Calculated properties

C15H14N2OS2 (P-1)
functional: DFT-HSE06
theoretical bandgap energy: 2.95 eV

Bi2O2Se (C2/c), Pb-for-Bi substitution (Pb_{Bi}), in the growth regime where the defect forms most readily
functional: r²SCAN+rVV10 with HSE06 band edges
energy of formation for net charge +1 with the electron chemical potential at the VBM: -0.10 eV
energy of formation for net charge 0 with the electron chemical potential at the VBM: 1.19 eV
energy of formation for net charge -1 with the electron chemical potential at the VBM: 1.42 eV

PuMgNi2As2 (P-3m1)
functional: DFT-r2SCAN
magnitude of m_s(Pu) with SOC: 4.55 μB

Hf5Ti5Si6 (Amm2)
functional: DFT-r2SCAN
enthalpy of formation: -0.85 eV per atom

chalcopyrite CuAlSe2 (I-42d), free holes
functional: r²SCAN+SOC
(PF/τ)_max (300 K, abs(S) ≥ 100 μV/K): 12 ×10¹⁰ W/(m K² s)

rock-salt CaSe (Fm-3m)
functional: DFT-r2SCAN
enthalpy of formation: -2.32 eV per atom
experimental value: formation enthalpy = -88 kcal/mol (298 K)

Cd4SSe3 (Pmm2), in the unit cell of Hg4SSe3
functional: DFT-PBEsol
theoretical bandgap energy: 0.51 eV

Zn2Mn3O8 (P63mc)
functional: r²SCAN+U
Curie transition temperature: 47 K
magnetic transition temperature from mean-field theory (MFT): 111 K
Weiss constant θ: 111 K
magnon bandwidth: 34 meV
spin-wave stiffness coefficient: 14 meV Å²
magnetic exchange stiffness (A_ex): 0.38 pJ/m

La3Zn2Ge (P4/mmm)
functional: DFT-PBEsol
ρ_0 × λ (∥ c): 18.52 10⁻¹⁶ Ω m²

Ta11ReGe24 (C222)
functional: DFT-r2SCAN
enthalpy of formation: -0.15 eV per atom

La6In2B (Fm-3m)
functional: DFT-r2SCAN
largest atom-resolved magnetic moment: 0.07 μB
magnetization: 0.06 T
abs(P(E_F)): 15 %

BPS4 (P-42c)
functional: rev-vdW-DF2
density ρ: 2.24 g cm⁻³
energy relative to competing phases: 14 meV/atom
experimental value: BPS4 (α, orthorhombic, I222): density = 1.98 g/cm³ (experimental, not X-ray)

RhAl5 (I4/mcm)
functional: HSEsol
V/N: 16.2 Å3/atom

Y4PSe2 (R-3m)
functional: r²SCAN+rVV10
DOS(E_F): 0.38 per eV per atom

In2Te (R-3m), at 6 GPa
functional: DFT-PBEsol
lowest zone-center optical phonon frequency (negative if imaginary): 57.44 1/cm

film of Ag (100) on Ge (100)
functional: r²SCAN+rVV10
shortest interatomic distance across the interface: 2.66 Å
dipole-induced potential shift at the interface: -0.271 eV